DFT results

Task: estimate the DFT-r2SCAN result for ScMg2Si2 in P2_1/m, no. 11.
Answer: formation energy per atom -0.39 eV/atom

Q: What does SOGGA give for BaSnScNbO6 in R3m, no. 160 (remark: doubtful: it includes the strain energy of another functional's geometry)?
A: The formation energy per atom is -2.75 eV/atom.

Task: estimate the DFT-r2SCAN result for hexagonal magnesium diboride.
Answer: formation energy per atom -0.18 eV/atom
In the lab, MgB2 (P6/mmm) shows a formation enthalpy of -13.3 kcal/mol (298 K).

Task: estimate the DFT-PBEsol result for Li3NiCoMnO6 in C2, no. 5.
Answer: formation energy per atom -1.63 eV/atom

Task: estimate the DFT-r2SCAN result for Ca2Rh3In in R-3m.
Answer: formation energy per atom -0.52 eV/atom

Task: estimate the DFT-r2SCAN result for Ba5(BO3)3F in Pnma, no. 62.
Answer: formation energy per atom -3.14 eV/atom

Task: estimate the DFT-r2SCAN result for RbBa2(N3)5 in P2/c.
Answer: formation energy per atom -0.23 eV/atom

Task: estimate the DFT-r2SCAN result for RbAg3F6 in Cmmm.
Answer: formation energy per atom -1.64 eV/atom

Task: estimate the DFT-r2SCAN result for Sc11Ru4Sn9 in Cmmm, no. 65.
Answer: formation energy per atom -0.63 eV/atom

Q: What does DFT-r2SCAN give for La2Sc4Sb2S in Cm, no. 8?
A: The formation energy per atom is -1.01 eV/atom.

Task: estimate the DFT-r2SCAN result for W2TiMoSe8 in Pmm2 (remark: doubtful: it includes the strain energy of another functional's geometry).
Answer: formation energy per atom -0.75 eV/atom

Q: What does r2SCAN+U give for TiTa2O6 in P42/mnm?
A: The formation energy per atom is -3.14 eV/atom.

Task: estimate the MACE-MPA-0 (machine-learned potential) result for Hf2SiN in P6_3/mmc, no. 194.
Answer: formation energy per atom -1.15 eV/atom

Q: What does r2SCAN+rVV10 give for Cu2Te (cuprous telluride) in C2/m, no. 12?
A: The formation energy per atom is -0.05 eV/atom.
Experimentally, Cu2Te (phase not stated) has a formation enthalpy of -10 kcal/mol, or -0.145 eV/atom (298 K).

Q: What does r2SCAN+rVV10 give for RbGa2Al5O2N6 in I-4m2, no. 119?
A: The formation energy per atom is -1.65 eV/atom.

Task: estimate the r2SCAN+rVV10 result for KBeSnCl5 in C2/c, no. 15.
Answer: formation energy per atom -1.64 eV/atom